Crystal; Symmetry; Theory; Remark; Result
Cs2Cu3FeF12; P1, triclinic; r2SCAN+U; -; "volume of the conventional unit cell 274.1 Å³; number of atoms in the cell 18"
NaIrSe2; R-3m, rhombohedral; SCAN+rVV10; -; volume of the conventional unit cell (hexagonal axes, 12 atoms) 238.8 Å³
CdZnIn4O8; F-43m, cubic; SevenNet-l3i5 (machine-learned potential); -; "volume of the conventional unit cell 778.9 Å³; number of formula units Z 4; volume per atom 13.91 Å³"
YbCuW2O8; P2/c; DFT-HSE06; -; volume of the conventional unit cell (Z = 2) 294.2 Å³
SrCo3O4; P4/mmm; DFT-r2SCAN; doubtful; volume of the conventional unit cell (Z = 1) 107.9 Å³
Cd5Zn3SSe7; R3m, rhombohedral; Stillinger-Weber (force field); -; volume of the conventional unit cell (hexagonal axes, 48 atoms) 1217 Å³
MgVF6; I4/mmm; CHGNet 0.3.0 (machine-learned potential); -; "volume of the conventional unit cell 232.0 Å³; number of formula units Z 2"
C22H20CoN6O10; P-1, triclinic; r2SCAN+rVV10; -; "volume of the conventional unit cell (59 atoms) 546.3 Å³; volume per atom 9.260 Å³"
PbAg2SiS3Se; P1; PET-OMAD-S (machine-learned potential); -; "volume of the conventional unit cell 175.8 Å³; number of formula units Z 1"
TaTe5; Cmcm; vdW-DF-cx; -; "volume of the conventional unit cell 714.5 Å³; number of atoms in the cell 24"
Zr4RuPt3Ge4; Pm, monoclinic; PET-OMat-S (machine-learned potential); -; "volume of the conventional unit cell 207.3 Å³; number of formula units Z 1; volume per atom 17.28 Å³"
C4H12F4O2Se2Sn2; P-1; r2SCAN+D3(BJ)-ATM; -; "volume of the conventional unit cell (Z = 1) 308.4 Å³; volume per atom 11.86 Å³"
LaS; P63/mmc; r2SCAN+rVV10; -; volume of the conventional unit cell (4 atoms) 102.4 Å³
Cs4Rb4Te3Se; I4mm, tetragonal; SevenNet-0 (machine-learned potential); -; "volume of the conventional unit cell 1304 Å³; number of atoms in the cell 24; volume per atom 54.34 Å³"
ZrMoN2; P-3m1; PET-OMat-S (machine-learned potential); -; volume of the conventional unit cell (Z = 1) 44.77 Å³
V3MnFe2; P-3m1, trigonal; DFT-r2SCAN; -; "volume of the conventional unit cell 78.78 Å³; number of atoms in the cell 6"